DFT results

GGA-PBEsol predicts that hexagonal intermetallic PrNi5 [P6/mmm, no. 191] has a calculated band-gap energy of 0.00 eV. In the lab, it shows a band gap of 0 eV (hexagonal, a metal, no gap). evGW0@r2SCAN gives orthorhombic Cd2HgSTe2 [Imm2, no. 44] a calculated band-gap energy of 0.94 eV.